| compound | space group | system | method | remark | result |
|---|---|---|---|---|---|
| stannite Cu2CdSiTe4 | No. 121 | Cd vacancy defect | r2SCAN+rVV10 with HSE06 band edges | further charges may be stable | transition level above valence band (0/-1) 0.04 eV; transition level below conduction band (0/-1) 1.25 eV; transition level above valence band (-1/-2) 0.16 eV; transition level below conduction band (-1/-2) 1.13 eV |
| CsCuS4 | No. 19 | Cl atom occupying a S lattice site, site 4a at 0.18 0.9 0.1 | DD-RSH-CAM | - | transition level above valence band (+1/0) 0.70 eV; transition level below conduction band (+1/0) 2.96 eV; transition level above valence band (0/-1) 2.05 eV; transition level below conduction band (0/-1) 1.60 eV |
| wurtzite aluminium nitride | - | N vacancy defect | DFT-HSE06 | - | transition level above valence band (+3/+2) 0.82 eV; transition level below conduction band (+3/+2) 4.78 eV; transition level above valence band (+2/+1) 0.93 eV; transition level below conduction band (+2/+1) 4.67 eV; transition level above valence band (+1/0) 4.24 eV; transition level below conduction band (+1/0) 1.36 eV |
| C6H4Ag2N8 | Pna21 | Si on N's site, site 4a at 0.15 0.28 0.47 | r2SCAN+rVV10 with HSE06 band edges | - | transition level above valence band (+1/0) 0.94 eV; transition level below conduction band (+1/0) 1.90 eV; transition level above valence band (0/-1) 2.11 eV; transition level below conduction band (0/-1) 0.73 eV |
| La3AgSiS7 | No. 173 | N atom occupying a S lattice site, site 6c at 0.12 0.59 0.77 | r2SCAN with HSE06 band edges | - | transition level above valence band (+1/-1) 0.81 eV; transition level below conduction band (+1/-1) 1.99 eV |
| monoclinic ZrO2 | P21/c | C on O's site next to Ti on Zr's site | DFT-r2SCAN | the host may rearrange around C_O–Ti_Zr(+6); C_O–Ti_Zr(+6) may not be converged | transition level above valence band (+6/+4) 1.55 eV |
| hafnium dioxide | No. 29 | La atom occupying a Hf lattice site neighboring a Si atom occupying a Hf lattice site | PBE0 | some electrons of La_Hf–Si_Hf(-3) may be the host's own | transition level above valence band (-1/-3) 5.71 eV |
| strontium dialuminate | No. 15 | Sr vacancy defect | r2SCAN with HSE06 band edges | further charges may be stable | transition level above valence band (-1/-2) 1.56 eV; transition level below conduction band (-1/-2) 3.99 eV |
| La3CuSiSe7 | P63 | La vacancy | r2SCAN+rVV10 with HSE06 band edges | further charges may be stable | transition level above valence band (+1/-2) 0.44 eV; transition level below conduction band (+1/-2) 1.83 eV; transition level above valence band (-2/-3) 1.19 eV; transition level below conduction band (-2/-3) 1.09 eV |
| cubic spinel zinc aluminum sulfide | - | H in an interstitial position | DD-RSH-CAM | - | transition level above valence band (+1/-1) 2.63 eV; transition level below conduction band (+1/-1) 1.23 eV |
| HfZrO4 | P-1 | interstitial Zr | r2SCAN with HSE06 band edges | further charges may be stable | transition level above valence band (+1/0) 4.58 eV; transition level below conduction band (+1/0) 0.80 eV |
| ordered In0.875Ga0.125P | No. 216 | P vacancy defect, site 16e at 0.88 0.88 0.88 | r2SCAN+rVV10 with HSE06 band edges | - | transition level above valence band (+1/0) 0.98 eV; transition level below conduction band (+1/0) 0.42 eV; transition level above valence band (0/-1) 1.03 eV; transition level below conduction band (0/-1) 0.38 eV |